Simulation summary

Compound & Space group & Functional & Result \\
\hline
CoNiCuAl₃ & P2/m & GGA-PBE & unit cell volume (6 atoms) 86.70 Å³; volume per atom 14.45 Å³ \\
Pt5Te6 & R-3m & r²SCAN+D4 & unit cell volume (hexagonal axes) 778.1 Å³; number of atoms in the cell 33; volume per atom 23.58 Å³ \\